Simulation summary

Within rev-vdW-DF2, MoS2 (molybdenum(IV) sulfide) (P-6m2, No. 187) is found to have a cell volume (9 atoms) of 166.4 Å³.
RbNaSiO3 (P21) was studied in r2SCAN, where its cell volume (Z = 4) equals 349.9 Å³.
Within r2SCAN, CoZn8 (P-62m, No. 189) is found to have a cell volume (Z = 1) of 122.9 Å³.
Within PET-MAD-S 1.6 (machine-learned potential), ZrSi2N4 (R3m) is found to have a cell volume (hexagonal axes) of 441.1 Å³ and a number of atoms in the cell of 42.
Within r2SCAN, Ba2H6O6Pd (P21/c, No. 14) is found to have a cell volume (30 atoms) of 334.5 Å³.
Within PBEsol, Sr2Ca2Bi2O (Imm2) is found to have a cell volume (Z = 2) of 399.9 Å³.
Pb5SeTe4 (R-3m, No. 166) was studied in SevenNet-0 (machine-learned potential), where its cell volume (hexagonal axes) equals 1030 Å³, its number of formula units Z equals 3 and its volume per atom equals 34.32 Å³.
ordered Mg0.4Cd0.6S0.8Se0.2 (R3m, No. 160) was studied in r2SCAN, where its cell volume (hexagonal axes) equals 748.7 Å³ and its number of atoms in the cell equals 30.
Cd5Se7Zn2 (R3m, No. 160) was studied in PET-MAD-S 1.6 (machine-learned potential), where its cell volume (hexagonal axes, 42 atoms) equals 1136 Å³.
Within r2SCAN, Sc2Si4Tc3 (P21/c, No. 14) is found to have a cell volume of 268.4 Å³ and a number of atoms in the cell of 18.
Within SCAN, Lu2MgOY (P4/mmm, No. 123) is found to have a cell volume (5 atoms) of 104.5 Å³.
Within HSE06, B2CoPt (C2/m, No. 12) is found to have a cell volume (Z = 4) of 145.9 Å³.
β-NaFeO2-type magnesium silicon nitride was studied in PET-OMat-S (machine-learned potential), where its cell volume (16 atoms) equals 173.6 Å³.
Within PBE, ordered Rb0.5Li0.5TaO3 (R32, No. 155) is found to have a cell volume (hexagonal axes) of 381.6 Å³ and a number of atoms in the cell of 30.
AcGe2Ru2 (I4/mmm, No. 139) was studied in r2SCAN, where its cell volume equals 198.0 Å³ and its number of formula units Z equals 2.
As4Ge3Ni16Ta6 (I4/mmm, No. 139) was studied in r2SCAN, where its cell volume equals 726.7 Å³ and its number of atoms in the cell equals 58.
Within r2SCAN, NPt2Zr4 (Fd-3m, No. 227) is found to have a cell volume of 1960 Å³ and a number of atoms in the cell of 112.
Within r²SCAN+rVV10, La3AsS3 (R3c) is found to have a cell volume (hexagonal axes) of 1032 Å³ and a number of atoms in the cell of 42.
Within HSE06, CsLi3Nb4S12 (Im-3, No. 204) is found to have a cell volume of 787.8 Å³, a number of formula units Z of 2 and a volume per atom of 19.70 Å³.
HgMnTe2 (R3m, No. 160) was studied in PBEsol (remark: not the ground state), where its cell volume (hexagonal axes, Z = 3) equals 386.5 Å³.
Within r2SCAN, AuRh2Ru (P4/mmm, No. 123) is found to have a cell volume of 58.36 Å³ and a number of formula units Z of 1.
Within PBE, CsAu2Cl3 (Cmcm) is found to have a cell volume (Z = 4) of 802.6 Å³.
Within HSE06, Ba3O3S4Ti2 (P63, No. 173) is found to have a cell volume (24 atoms) of 553.1 Å³ and a volume per atom of 23.05 Å³.
Na2Se3Sn (Cc, No. 9) was studied in r²SCAN+rVV10, where its cell volume (Z = 4) equals 647.5 Å³.
Mg3Pb3Se5Te (P3m1, No. 156) was studied in vdW-DF3-opt1, where its cell volume equals 387.5 Å³ and its number of formula units Z equals 1.
Within r2SCAN, K3Na3O2S (Cm, No. 8) is found to have a cell volume (Z = 2) of 435.7 Å³.
Within optB88-vdW, MoO11Ta2W (R3m, No. 160) is found to have a cell volume (hexagonal axes) of 695.0 Å³ and a number of atoms in the cell of 45.
Within AM05, AuBa2Bi3Pd4 (P-4m2, No. 115) is found to have a cell volume (10 atoms) of 246.8 Å³.
Li3N5Zr3 (R3m, No. 160) was studied in r2SCAN, where its cell volume (hexagonal axes) equals 377.2 Å³ and its number of formula units Z equals 3.
Within PBE, BaIr3Zn2 (P6/mmm, No. 191) is found to have a cell volume (Z = 1) of 111.1 Å³.
ordered Cd0.25Zn0.75S0.75Se0.25 (Pm, No. 6) was studied in PBEsol, where its cell volume equals 170.6 Å³, its number of atoms in the cell equals 8 and its volume per atom equals 21.33 Å³.
hexagonal chromium disilicide was studied in PET-OMat-S (machine-learned potential), where its cell volume equals 106.9 Å³ and its number of atoms in the cell equals 9.